Calculated properties

r2SCAN+U gives monoclinic CsV3[BP2O8(OH)2]2·2H2O (C2/m) an electron effective mass for density of states calculations of 9.6 m_0, a conduction band effective density of states Nc at 300 K of 7.5e+20 cm⁻³, an energy distance to the next-lowest conduction band with the same spin orientation of 0.27 eV, an energy separation to the opposite-spin conduction band minimum of 1.28 eV, a hole mass of 9.2 m_0 and a hole DOS effective mass of 7.9 m_0.